DFT results

Formula & Space group & Method & Result \\
\hline
PtPbSbO6 & P312 & HSE & unit cell volume (Z = 1) 118.6 Å³ \\
Ca$_2$Mg$_2$CsAs$_3$ & Pmmm & GGA-PBEsol & unit cell volume (Z = 1) 245.0 Å³ \\
MgAuInS2 & P3 & r2SCAN+rVV10 & unit cell volume (Z = 14) 1409 Å³; volume per atom 20.13 Å³ \\
Zn$_3$La$_2$P$_4$ & Pmn2$_1$ & r2SCAN+rVV10 & unit cell volume (18 atoms) 368.5 Å³ \\
Ni6CuAgGa4 & I4/mmm & BEEF-vdW & unit cell volume 306.7 Å³; number of atoms in the cell 24 \\
Co$_9$TiTa$_2$ & P-3m1 & MACE-MPA-0 (machine-learned potential) & unit cell volume 144.4 Å³; number of atoms in the cell 12 \\
Ge$_2$MoO$_6$ & C2/c & r2SCAN+U & unit cell volume 475.9 Å³; number of atoms in the cell 36; volume per atom 13.22 Å³ \\
MoW$_2$Ge$_2$Si$_4$ & Fmm2 & GGA-PBEsol & unit cell volume (Z = 4) 498.7 Å³ \\
VZrHfTe$_6$ & Cm & rVV10 & unit cell volume 537.8 Å³; number of atoms in the cell 18 \\
TaBiPb$_2$O$_6$ & P4/mmm & MACE-MPA-0 (machine-learned potential) & unit cell volume (Z = 1) 156.3 Å³; volume per atom 15.63 Å³ \\
Ti$_2$SrAs$_2$O & P4/mmm & r²SCAN & unit cell volume (Z = 1) 114.8 Å³ \\
VTiPb$_2$S$_6$ & Pmm2 & DFT-LDA & unit cell volume (10 atoms) 211.9 Å³ \\
InCd$_2$CuSe$_4$ & I-42m & r2SCAN+rVV10 & unit cell volume (Z = 2) 420.0 Å³; volume per atom 26.25 Å³ \\
AgCsF$_5$ & P4/nmm & r2SCAN+rVV10 & unit cell volume 254.8 Å³; number of formula units Z 2 \\
InNi$_2$ & Cmcm & GGA-PBEsol & unit cell volume 160.0 Å³; number of atoms in the cell 12 \\
Al$_2$ZnIrBa & P4/mmm & r²SCAN & unit cell volume 113.8 Å³; number of atoms in the cell 5 \\
Al$_4$SiO$_8$ & C2/m & MACE-MPA-0 (machine-learned potential) & unit cell volume 254.9 Å³; number of formula units Z 2; volume per atom 9.803 Å³ \\
CuZr$_2$ & I4/mcm & MACE-MPA-0 (machine-learned potential) & unit cell volume (Z = 4) 233.2 Å³ \\
InCuIrHf & F-43m & rSCAN & unit cell volume (Z = 4) 266.6 Å³; volume per atom 16.66 Å³ \\
Sr3Al3Ge2NbO14 & P321 & MACE-MPA-0 (machine-learned potential) & unit cell volume (Z = 1) 314.7 Å³; volume per atom 13.68 Å³ \\
NiAlCu2 & I-4m2 & vdW-DF & unit cell volume 102.1 Å³; number of atoms in the cell 8 \\
WTiCN & P4/mmm & r²SCAN & unit cell volume 39.95 Å³; number of formula units Z 1 \\
Mo2W5 & R-3m & HISS & unit cell volume (hexagonal axes, 21 atoms) 327.8 Å³; volume per atom 15.61 Å³ \\
In$_4$AgCu & P4/mmm & HSEsol & unit cell volume (Z = 1) 130.3 Å³ \\
Ti8W2Os & C2/m & r²SCAN & unit cell volume 356.8 Å³; number of formula units Z 2 \\
GdKGeS$_4$ & P2$_1$ & r²SCAN & unit cell volume (14 atoms) 362.7 Å³ \\
Ni$_2$Fe$_2$Mn & R-3m & r²SCAN & unit cell volume (hexagonal axes, Z = 3) 179.3 Å³ \\
Ni4LiSb & C2/m & SOGGA11 & unit cell volume 158.2 Å³; number of atoms in the cell 12; volume per atom 13.18 Å³ \\
LiInPCl & R3m & PBE+D3(BJ) & unit cell volume (hexagonal axes) 266.2 Å³; number of atoms in the cell 12 \\
Pt$_3$Te$_4$ & P-3m1 & r2SCAN+rVV10 & unit cell volume 172.8 Å³; number of formula units Z 1 \\
SiGe$_3$C$_4$ & P-43m & r²SCAN & unit cell volume 92.09 Å³; number of formula units Z 1 \\
Ru$_2$CoSr$_3$O$_9$ & P-3m1 & r2SCAN+U & unit cell volume 183.2 Å³; number of formula units Z 1; volume per atom 12.21 Å³ \\